First-principles data

vanadium chromium aluminum carbide (VCrAlC) [P3̄m1, trigonal]; r2SCAN meta-GGA (remark: With all its spins parallel, the crystal lies 120 meV per spin above this order in r2SCAN, which is far more than in the model. So its spins don't follow the model, and none of these values can be relied on); Curie-Weiss temperature θ_CW -64 K
europium platinum indium silicide (EuPt₂InSi) [P4/nmm, tetragonal]; r2SCAN meta-GGA; average partial charge on europium by Bader partitioning 1.46 e; average partial charge on platinum by Bader partitioning -1.44 e; average partial charge on indium by Bader partitioning 0.38 e; average partial charge on silicon by Bader partitioning 1.03 e
mercury zinc sulfide (HgZn₃S₄) [P4̄3m, cubic], holes; r2SCAN with spin–orbit coupling; thermoelectric power at 900 K and a carrier density of 1e+18 cm⁻³ 757 μV/K; thermoelectric power at 900 K and a carrier density of 1e+19 cm⁻³ 559 μV/K; thermoelectric power at 900 K and a carrier density of 1e+20 cm⁻³ 361 μV/K; thermoelectric power at 900 K and a carrier density of 1e+21 cm⁻³ 174 μV/K
MnTeS2 [P2/m]; r2SCAN+rVV10; stiffness coefficient c46 -2.1 GPa
Ca3Y3AgS8 [R-3m]; r2SCAN meta-GGA; V/N 23 A^3/atom
LaGa2Si2 [P-3m1]; PET-OMAD-S (machine-learned potential); V/N 21 A^3/atom
copper silicide (Cu₃Si) [P6₃/mmc, hexagonal]; r2SCAN meta-GGA; average interband dielectric loss factor ε″ over the 800–2500 nm band 9.3
rubidium copper mercury fluoride (Rb₃CuHg₂F₉) [C2/m, monoclinic]; r2SCAN shifted to the HSE06 gap; RI (long-wavelength limit) 1.61; high-frequency dielectric constant 2.59; n at 589 nm 1.64; long-wavelength birefringence 0.016; Δn at 589 nm 0.020; constringence 28
InPOTeSe₂ [P1, triclinic]; r2SCAN meta-GGA; E_form -0.7 eV atom⁻¹
intermetallic Dy₅Au₂Bi [I4/mcm, tetragonal]; r2SCAN meta-GGA; hyperbolic spectral bandwidth Δ(ħω) 0.00 eV; average interband dielectric loss factor ε″ over the 800–2500 nm band 34
hexagonal BN(0001) covered by Al(111); r2SCAN+rVV10 (remark: this method failed a lab check: work of separation); W_sep 0.338 J/m^2
Rb₄SrGd₂ThO₈ [C2/m, monoclinic]; an estimate of Ce³⁺'s light (r2SCAN+U ΔSCF and a learned potential's force constants, scaled to measurement); estimated Ce³⁺ 5d→4f emission energy 2.02 eV
C₁₀H₁₂S₄ [P1̄, triclinic]; r2SCAN+rVV10 shifted to the HSE06 gap; refractive index (589 nm, 26° from c) 1.68; n (λ = 589 nm, E at 6° to b) 2.14; real part of the refractive index at 589 nm with the electric field 37° off the a axis 2.24
intermetallic TaNb₄In [C2/m, monoclinic]; r2SCAN meta-GGA; V/N 19 A^3/atom
barium bismuth indium sulfide (Ba₂BiInS₅) [Cmc2₁, orthorhombic]; r2SCAN+rVV10; hole effective mass along the a axis 0.72 m_e; effective mass of holes in the c direction 0.90 m_e; hole effective mass along the b axis 2.3 m_e
intermetallic Mg₂PtAg [Fm3̄m, cubic]; r2SCAN meta-GGA; wavelength of the dip in R(λ) 520 nm; reflectance at the dip 56 %
Sn₂S₃Te [P3m1, trigonal], lattice parameters set to Zr₂S₃Te values; r2SCAN+rVV10; mean distance to the closest neighbouring atom 2.643 Å; mean first-shell distance ⟨R⟩ for the Sn site 2.597 Å
intermetallic CaLaRh₂ [Fm3̄m, cubic]; r2SCAN meta-GGA; orbital-resolved DOS at E_F for Ca 3d (eV⁻¹ per Ca atom) 0.22; orbital-resolved DOS at E_F for La 5d (eV⁻¹ per La atom) 0.38; orbital-resolved DOS at E_F for La 4f (eV⁻¹ per La atom) 0.036; orbital-resolved DOS at E_F for Rh 4d (eV⁻¹ per Rh atom) 0.36
SrZnPF [P4/nmm, tetragonal]; r2SCAN meta-GGA; electron band mass 0.27 m_e
CrPS₄ [C2/m, monoclinic], T = 300 K; r2SCAN+rVV10; κ_L 11 W/(m K); lattice thermal conductivity κ_pure of isotopically pure material 11 W/(m K); lattice thermal conductivity κ_L for 100 nm grains 5.6 W/(m K); lattice component of thermal diffusivity 6.1 mm²/s; ρc_v 1.72 MJ/(m³ K); anharmonic phonon linewidth as a percentage of phonon frequency (weighted by heat capacity) 0.58
lanthanum palladium indium oxide (La₂PdInO₆) [P2₁/c, monoclinic]; r2SCAN meta-GGA; La 5d orbital occupancy per atom 1.1; centre of gravity of the occupied La 5d states with respect to the top of the valence band -3.64 eV; La 4f orbital occupancy per atom 0.2; centre of gravity of the occupied La 4f states with respect to the top of the valence band -2.73 eV; Pd 4d orbital occupancy per atom 8.2; centre of gravity of the occupied Pd 4d states with respect to the top of the valence band -3.39 eV
intermetallic Ti₅Pd [P4/mmm, tetragonal]; r2SCAN meta-GGA; net spin moment 0.0 Bohr magnetons per atom
tetragonal SiS₂, -0.8% biaxial strain parallel to (110); r2SCAN meta-GGA; lowest ω_opt(Γ) (< 0 if imaginary) 125.2 cm^-1; lattice thermal conductivity (κ_xx + κ_yy + κ_zz)/3 at room temperature 14.72 W/(m K); phonon thermal conductivity κ_ph in the plane normal to c at room temperature 13.29 W/(m K); lattice thermal conductivity parallel to c (300 K) 17.59 W/(m K); average κ_L at room temperature (isotopically pure) 15.00 W/(m K)
silver thallium telluride (AgTlTe) [Pnma, orthorhombic], +1.6% biaxial strain parallel to (001); PBE0; calculated minimum direct energy gap 1.775 eV
intermetallic Ba₃Ag₈ [P6̄m2, hexagonal]; r2SCAN meta-GGA; net spin moment 0.0 Bohr magnetons per atom
scandium indium carbide (Sc₂InC) [R3̄m, rhombohedral]; r2SCAN meta-GGA; ω_p 3.74 eV; rms Fermi velocity ⟨v_F²⟩^(1/2) 6.28 ×10⁵ m/s; figure of merit ρ_0λ 25.8 ×10⁻¹⁶ Ω m²; minimum plasma energy ħω_p 1.12 eV; largest principal value of ω_p 4.51 eV; product of resistivity and electron mean free path along the most favourable axis 18.0 ×10⁻¹⁶ Ω m²
stannite Cu₂HgSiTe₄ [I4̄2m, tetragonal], Cu antisite on the Si site, under the most favorable growth conditions for the defect; r2SCAN+rVV10 with HSE06 band edges (remark: further charges may be stable); defect formation energy of the -2 charge state for E_F at the valence band edge 1.80 eV; defect formation energy of the -3 charge state for E_F at the valence band edge 2.91 eV
chromium vanadium oxide (Cr₂V₂O₇) [P1̄, triclinic]; r2SCAN+U; E_form -2.4 eV atom⁻¹
intermetallic MgIn₄Bi₂ [Cmmm, orthorhombic]; r2SCAN+rVV10; interband part of Im ε(ω) at a photon energy of 3 eV 12; interband part of Im ε(ω) at a photon energy of 5 eV 3.4
intermetallic BaPd₂Zn₅ [Immm, orthorhombic]; r2SCAN meta-GGA (remark: metallic, and in good metals electrons carry most of the heat); bulk modulus divided by modulus of rigidity 2.58; speed of sound (longitudinal) 3.17 km s⁻¹; shear sound velocity 1.60 km s⁻¹; average acoustic velocity 1.79 km s⁻¹; Debye temperature 199 K; minimum lattice contribution to the thermal conductivity 0.49 W/(m K)
intermetallic Ni₂RuIr [I4̄m2, tetragonal]; r2SCAN meta-GGA; ω_p 5.88 eV; rms Fermi velocity ⟨v_F²⟩^(1/2) 4.30 ×10⁵ m/s; figure of merit ρ_0λ 6.53 ×10⁻¹⁶ Ω m²; minimum plasma energy ħω_p 3.42 eV; largest principal value of ω_p 6.79 eV; product of resistivity and electron mean free path along the most favourable axis 5.11 ×10⁻¹⁶ Ω m²
sodium lead cobalt hydride (NaPbCoH₆) [Cm, monoclinic]; optB86b-vdW; calculated minimum direct energy gap 1.705 eV